Within DFT-PBEsol, AgCo₃Ir₂ (space group P3m1) is found to have a calculated energy band gap of 0.00 eV. BiCeNSe₂ (space group P4/nmm) was studied in DFT-HSE06, where its calculated energy band gap equals 1.03 eV. Within DFT-HSE06, AgCd₂GaTe₄ (space group I-42m) is found to have a calculated energy band gap of 1.34 eV. Within r2SCAN+rVV10, Cl₈NaSc₃ (space group R-3m) is found to have a calculated energy band gap of 0.00 eV. Within DFT-HSE06, CGe₅ (space group P2₁) (ε_[010] = +4.5%, uniaxial) is found to have a calculated energy band gap of 0.00 eV. Within DD-r2SCANH, KPF6 (space group R-3) is found to have a calculated energy band gap of 14.74 eV. C₃HfTi₂ (space group Immm) was studied in DFT-HSE06, where its calculated energy band gap equals 0.00 eV. wolframite InO₄Ta (ε_[010] = -0.5%, uniaxial) was studied in HISS, where its calculated energy band gap equals 6.21 eV. Within DFT-HSE06, π-BO₃Sm (space group C2/c) (remark: 4f levels left out) is found to have a calculated energy band gap of 6.81 eV. Within DFT-HSE06, CeCoCsS₃ (space group Cmcm) is found to have a calculated energy band gap of 1.07 eV. Al₂Ni₃PdTi₂ (space group P3m1) was studied in DFT-HSE06, where its calculated energy band gap equals 0.00 eV. AlHg₄Rb₂ScTe₈ (space group P222) was studied in DFT-HSE06, where its calculated energy band gap equals 1.93 eV. Within B1WC, PbSnSSe (space group R3m) is found to have a calculated energy band gap of 0.36 eV. Within MN15-L, Al₂SrTe₄ (space group P4/nbm) ((110) in-plane biaxial strain of -1%) is found to have a calculated energy band gap of 1.88 eV. K₂PtTe₃ (space group C2/m) was studied in DFT-HSE06, where its calculated energy band gap equals 0.84 eV. Within HISS, a (100) film of GdVO4 (about 7 Å thick, with Se for the outermost O) is found to have a calculated energy band gap of 2.01 eV.